Computed values

| Compound | Symmetry | Theory | Remark | Result |
|---|---|---|---|---|
| Rb2Pt3S4 | Fmmm | HSE06 | - | unit cell volume (36 atoms) 932.8 Å³; volume per atom 25.91 Å³ |
| indium aluminum phosphide (In2AlP3) | Imm2 | PET-OMAD-S (machine-learned potential) | - | unit cell volume (12 atoms) 283.1 Å³; volume per atom 23.59 Å³ |
| Na3Au2Sn4 intermetallic | C2/m | r²SCAN | - | unit cell volume (Z = 2) 448.7 Å³; volume per atom 24.93 Å³ |
| ZrPdSi2 | Pmc21 | PET-OMat-S (machine-learned potential) | - | unit cell volume 131.9 Å³; number of formula units Z 2; volume per atom 16.48 Å³ |
| vanadium chromium silicide (VCr5Si2) | P-4m2 | SevenNet-0 (machine-learned potential) | - | unit cell volume (Z = 1) 93.84 Å³; volume per atom 11.73 Å³ |
| Cs4H4TeSSe2 | Cm | HSE06 | - | unit cell volume (Z = 2) 866.3 Å³ |
| BaGe4Si2 | Cmcm | r2SCAN+rVV10 | - | unit cell volume (28 atoms) 609.6 Å³; volume per atom 21.77 Å³ |
| ScHgAl intermetallic | P6_3/mmc | r²SCAN | - | unit cell volume 117.7 Å³; number of atoms in the cell 6 |
| orpiment (As2S3) | - | GGA-PBE | it relaxed far from the starting structure | unit cell volume (20 atoms) 588.0 Å³ |
| nickel aluminum silicide (Ni8AlSi2) | Immm | r²SCAN | - | unit cell volume 242.0 Å³; number of atoms in the cell 22; volume per atom 11.00 Å³ |
| AlAgSiTe4 | I-4 | PET-OMAD-S (machine-learned potential) | - | unit cell volume (Z = 2) 413.9 Å³ |
| cesium hafnium bromide (Cs2HfBr6) | P-3m1 | r2SCAN+rVV10 | - | unit cell volume (9 atoms) 308.9 Å³ |
| lithium calcium antimonide (LiCaSb) | P4/nmm | r2SCAN+rVV10 | - | unit cell volume 148.3 Å³; number of atoms in the cell 6 |
| C11H14O3 | P1 | r2SCAN+rVV10 | - | unit cell volume 227.4 Å³; number of atoms in the cell 28 |
| Na3Mg3CuPb2 | P-62m | r²SCAN | - | unit cell volume (9 atoms) 217.7 Å³ |
| HgPbBaO2I2 | Cm | MACE-MPA-0+D3(BJ) (machine-learned potential) | - | unit cell volume (14 atoms) 386.7 Å³ |
| calcium titanium fluoride (CaTiF6) | Fm-3m | r²SCAN | - | unit cell volume 558.4 Å³; number of formula units Z 4 |
| In4N3As | Amm2 | PET-OMAD-S (machine-learned potential) | - | unit cell volume 293.0 Å³; number of formula units Z 2 |
| Co2NiPd3 intermetallic | P3m1 | GGA-PBEsol | - | unit cell volume (Z = 1) 76.37 Å³; volume per atom 12.73 Å³ |
| lead sulfide (PbS2) | P-3m1 | r2SCAN+rVV10 | - | unit cell volume (3 atoms) 72.84 Å³ |
| Ga5P4As | R3m | LDA | - | unit cell volume (hexagonal axes, 30 atoms) 603.4 Å³ |
| Si | - | SevenNet-l3i5 (machine-learned potential) | - | unit cell volume (8 atoms) 163.4 Å³ |
| Rh7Ni intermetallic | Immm | r²SCAN | - | unit cell volume 215.3 Å³; number of atoms in the cell 16; volume per atom 13.46 Å³ |
| CsCl-type AlNi | - | MS2 | - | unit cell volume (Z = 1) 23.36 Å³ |
| Pb | Im-3m | BEEF-vdW | - | unit cell volume (2 atoms) 66.28 Å³; volume per atom 33.14 Å³ |
| LuPt3Be2 intermetallic | P6/mmm | r²SCAN | - | unit cell volume (Z = 1) 87.66 Å³ |
| calcium thallium oxide (Ca6Tl2O) | Fm-3m | SevenNet-l3i5 (machine-learned potential) | - | unit cell volume 1020 Å³; number of atoms in the cell 36 |
| HfNbOs2 | Fm-3m | r²SCAN | - | unit cell volume 263.7 Å³; number of atoms in the cell 16 |
| Ba5Ag intermetallic | P4/mmm | r²SCAN | - | unit cell volume 328.1 Å³; number of formula units Z 1; volume per atom 54.69 Å³ |
| Rh3PdGa2 intermetallic | P2/m | GGA-PBEsol | - | unit cell volume (6 atoms) 82.13 Å³ |
| TiFe6Ga6 intermetallic | Immm | r²SCAN | - | unit cell volume 355.9 Å³; number of formula units Z 2; volume per atom 13.69 Å³ |
| ordered GaSe0.125S0.875 | P3m1 | PBE+D3(BJ) | - | unit cell volume 349.4 Å³; number of atoms in the cell 16; volume per atom 21.84 Å³ |